DFT results

HfTe₃Tl₂ [No. 11], temperature: 600, bands: hse06, carriers: holes, doping: 19 by AMSET without the carriers' screening of phonons (r2SCAN's bands fitted to HSE06's, with spin-orbit coupling) → Seebeck coefficient calculated with AMSET at 600 K and a hole concentration of 10¹⁹ cm⁻³ 234 μV/K, AMSET power factor S²σ at optimal hole doping at 600 K 5.8 μW/(cm K²), maximum p-type power factor along the best axis at 600 K from AMSET 10.1 μW/(cm K²), AMSET p-type PF_best/PF_worst at 600 K and the optimal doping for the best axis 4.7, peak p-type ZT at 600 K with an assumed lattice thermal conductivity 0.28